{"formula": "Fe2Co3PtNi2", "sg": "R3m", "xc": "EAM (force field)", "unit-cell volume (hexagonal axes) [Å³]": 278.4, "number of formula units Z": 3}